Computed values

Compound	Symmetry	Theory	Result
B3La2Na3O9	Amm2	r²SCAN	unit cell volume (34 atoms) 424.7 Å³; volume per atom 12.49 Å³
Gd5Ni3	I4/mcm	r²SCAN	unit cell volume (32 atoms) 736.0 Å³; volume per atom 23.00 Å³
In3Al4P4As3	R3m	optB88-vdW	cell volume (hexagonal axes) 1018 Å³; number of formula units Z 3; volume per atom 24.23 Å³
B6Pr2Re3	C2/c	r²SCAN	unit cell volume (Z = 4) 554.0 Å³; volume per atom 12.59 Å³
HgZn3Sb8	P21	r²SCAN	cell volume V 773.5 Å³; number of formula units Z 2
GePdZr	Pnma	PET-OMat-S+D3(BJ) (machine-learned potential)	conventional cell volume 201.5 Å³; number of atoms in the cell 12
AgAl6Cu3	P3m1	r²SCAN	unit cell volume (10 atoms) 153.0 Å³
tantalum monosulfide (TaS)	P63/mmc	PET-OMat-S (machine-learned potential)	cell volume (Z = 2) 61.47 Å³; volume per atom 15.37 Å³